Calculated properties

Q: What does r²SCAN give for Pt₄SnSi (platinum tin silicide) [No. 166]?
A: The unit cell volume (hexagonal axes) is 307.8 Å³, the number of formula units Z is 3 and the volume per atom is 17.10 Å³.

Task: estimate the r²SCAN result for double perovskite LiBa2ReO6 [Fm-3m].
Answer: cell volume (40 atoms) 536.4 Å³

Task: estimate the PET-OMAD-S (machine-learned potential) result for Cd3ZnSeTe3 [R3m].
Answer: volume of the conventional unit cell (hexagonal axes) 745.7 Å³ and number of formula units Z 3

Task: estimate the PBEsol+U result for Mg₂ZnHgSTe₃ [No. 25].
Answer: volume of the conventional unit cell 234.9 Å³ and number of formula units Z 1

Q: What does r²SCAN give for AlBN₂ [No. 166]?
A: The volume of the unit cell (hexagonal axes, Z = 3) is 112.1 Å³ and the volume per atom is 9.340 Å³.

Task: estimate the r²SCAN result for Mg₂STe [No. 160].
Answer: unit cell volume (hexagonal axes) 333.1 Å³, number of formula units Z 3 and volume per atom 27.76 Å³

Task: estimate the WC result for ZrIr₅P (zirconium iridium phosphide) [No. 123].
Answer: conventional cell volume 104.3 Å³, number of formula units Z 1 and volume per atom 14.90 Å³

Task: estimate the MS2 result for TlPbGaCl₆ (thallium lead gallium chloride) [No. 143].
Answer: cell volume V 247.0 Å³ and number of atoms in the cell 9

Q: What does GGA-PBEsol give for NbCuTe₂ (niobium copper telluride) [No. 11]?
A: The cell volume V is 173.0 Å³ and the number of atoms in the cell is 8.

Task: estimate the PBE+U result for CaCo(TeO₃)₂ [No. 14].
Answer: conventional cell volume 281.4 Å³ and number of atoms in the cell 20

Q: What does r²SCAN give for Sr₅Ga₉ intermetallic [No. 166]?
A: The unit-cell volume (hexagonal axes) is 1004 Å³ and the number of formula units Z is 3.

Q: What does LDA give for Cu₃As (copper arsenide) [No. 221]?
A: The volume of the unit cell (4 atoms) is 89.97 Å³.